{"compound": "CoCr₆Mo₂Nb₂Ni", "space_group": "No. 10", "method": "DFT-r2SCAN", "unit-cell volume (12 atoms) [Å³]": 155.9, "volume per atom [Å³]": 13.00}
{"compound": "Be2Si2As3P", "space_group": "C2", "method": "DFT (LDA)", "unit cell volume (16 atoms) [Å³]": 285.9, "volume per atom [Å³]": 17.87}
{"compound": "CaCl₆Li₂Pb", "space_group": "No. 146", "method": "DFT-r2SCAN", "unit cell volume (hexagonal axes) [Å³]": 718.0, "number of atoms in the cell": 30}
{"compound": "GeSb₂SeTe₃", "space_group": "No. 44", "method": "PET-OMAD-S (machine-learned potential)", "unit cell volume (Z = 2) [Å³]": 419.4}
{"compound": "FeSi-type RuSi", "space_group": "No. 198", "method": "DFT-r2SCAN", "unit cell volume (8 atoms) [Å³]": 104.1}
{"compound": "TiSi7C8", "space_group": "P3m1", "method": "GFN1-xTB (tight binding)", "cell volume V [Å³]": 180.3, "number of formula units Z": 1}
{"compound": "CuInLa", "space_group": "No. 194", "method": "DFT-PBEsol", "remark": "doubtful: it relaxed to a cell whose proportions differ from the given one's by over 8%", "volume of the unit cell (6 atoms) [Å³]": 138.2}
{"compound": "Al₄Ga₂In₃N₁₀Sc", "space_group": "No. 5", "method": "PET-MAD-S 1.6 (machine-learned potential)", "conventional cell volume [Å³]": 496.8, "number of atoms in the cell": 40}
{"compound": "AgPS", "space_group": "No. 62", "method": "DFT-r2SCAN", "unit cell volume [Å³]": 249.6, "number of formula units Z": 4, "volume per atom [Å³]": 20.80}
{"compound": "ordered Si₀.₅Ge₀.₅O₂", "space_group": "No. 65", "method": "DFT (LDA)", "unit cell volume [Å³]": 101.8, "number of atoms in the cell": 12}
{"compound": "CrMn₃Ta₄", "space_group": "No. 123", "method": "DFT-PBEsol", "volume of the conventional unit cell (Z = 1) [Å³]": 111.9}
{"compound": "Si₅Sn", "space_group": "No. 155", "method": "DFT-r2SCAN", "cell volume (hexagonal axes) [Å³]": 795.0, "number of atoms in the cell": 36}
{"compound": "alpha-Si₃Ta₅", "space_group": "No. 140", "method": "HSE06+D3", "unit cell volume [Å³]": 484.8, "number of formula units Z": 4, "volume per atom [Å³]": 15.15}
{"compound": "Ge₂W", "space_group": "No. 139", "method": "DFT-r2SCAN", "unit-cell volume [Å³]": 90.34, "number of formula units Z": 2}
{"compound": "CaS2", "space_group": "Pna21", "method": "DFT-PBEsol", "volume of the unit cell [Å³]": 261.6, "number of atoms in the cell": 12}
{"compound": "C₂NTi₃", "space_group": "No. 71", "method": "DFT-PBEsol", "remark": "doubtful: it relaxed to a cell whose proportions differ from the given one's by over 8%", "unit cell volume [Å³]": 116.2, "number of atoms in the cell": 12}
{"compound": "CaInPd", "space_group": "No. 62", "method": "r2SCAN+rVV10", "unit cell volume [Å³]": 267.4, "number of formula units Z": 4, "volume per atom [Å³]": 22.28}
{"compound": "CoPdV₂", "space_group": "No. 123", "method": "DFT-PBEsol", "volume of the conventional unit cell (Z = 1) [Å³]": 49.73, "volume per atom [Å³]": 12.43}
{"compound": "CuSbSe₂", "space_group": "No. 160", "method": "DFT-PBE", "unit-cell volume (hexagonal axes) [Å³]": 319.0, "number of atoms in the cell": 12}
{"compound": "BIr₆Li₂", "space_group": "No. 225", "method": "DFT-r2SCAN", "unit cell volume [Å³]": 480.6, "number of atoms in the cell": 36}
{"compound": "B₂GaNP₂", "space_group": "No. 156", "method": "DFT-PBEsol", "unit cell volume [Å³]": 70.09, "number of atoms in the cell": 6, "volume per atom [Å³]": 11.68}
{"compound": "PbSeSnTe", "space_group": "No. 31", "method": "r2SCAN+rVV10", "unit cell volume (8 atoms) [Å³]": 246.6}
{"compound": "HfTiSi4", "space_group": "Amm2", "method": "DFT-PBE", "volume of the conventional unit cell (12 atoms) [Å³]": 184.6}
{"compound": "Sr4ZnIn", "space_group": "P4/mmm", "method": "HSE12s", "cell volume V (6 atoms) [Å³]": 242.2, "volume per atom [Å³]": 40.37}